First-principles data

In3AsTe2Br2 (P3m1, No. 156) | r2SCAN+rVV10 | energy separation to the next band at the valence band maximum: 0.00 eV | smallest splitting between the lowest and next conduction bands near the conduction band minimum: 0.47 eV | minimum energy spacing between the highest and second-highest valence bands near the band edge: 0.00 eV | mean in-plane effective mass of electrons me*: 0.09 m0
Zn2SeCl2 (P-4m2, No. 115) | r2SCAN+rVV10 | energy separation to the next band at the valence band maximum: 0.00 eV | smallest splitting between the lowest and next conduction bands near the conduction band minimum: 0.89 eV | minimum energy spacing between the highest and second-highest valence bands near the band edge: 0.00 eV | abs(Ec↑ − Ec↓): 0.00 eV | depth of the highest opposite-spin valence state below the valence band maximum: 0.00 eV | mean in-plane effective mass of electrons me*: 0.25 m0
Sr2PdO3 (Immm, No. 71) | r2SCAN | energy separation to the next band at the valence band maximum: 0.38 eV | smallest splitting between the lowest and next conduction bands near the conduction band minimum: 2.88 eV | minimum energy spacing between the highest and second-highest valence bands near the band edge: 0.05 eV | heavier-carrier mean m*: 1.76 m0
Mo2SBr2 (Cmcm, No. 63) | r2SCAN+rVV10 | energy separation to the next band at the valence band maximum: 0.62 eV | smallest splitting between the lowest and next conduction bands near the conduction band minimum: 0.10 eV | minimum energy spacing between the highest and second-highest valence bands near the band edge: 0.46 eV | abs(Ec↑ − Ec↓): 0.00 eV | depth of the highest opposite-spin valence state below the valence band maximum: 0.00 eV | average in-plane hole effective mass: 0.45 m0